First-principles data

Formula & Space group & Method & Minimum wavelength for anomalous GVD in a waveguide [nm] \\
\hline
Ba$_{3}$O$_{9}$Sc$_{4}$ & R$\bar{3}$m & MPB, on r²SCAN with the gap of HSE06 & 608 \\